Computed values

With r2SCAN+rVV10, we obtain for Ta3Te2Cl5 (space group P-1) a volume of the unit cell (20 atoms) of 478.0 Å³ and a volume per atom of 23.90 Å³. Calculations on orthorhombic Co4SiGe (space group Imma, #74) with MACE-MPA-0 (machine-learned potential) yield a volume of the conventional unit cell of 282.1 Å³ and a number of formula units Z of 4. With HSE06+D3(BJ), we obtain for monoclinic PoSe2 (space group C2/m, #12) a unit-cell volume of 162.4 Å³ and a number of atoms in the cell of 6. With DFT (r2SCAN), we obtain for rhombohedral MgMnS2 (space group R3m, #160) a volume of the unit cell (hexagonal axes) of 265.3 Å³ and a number of atoms in the cell of 12.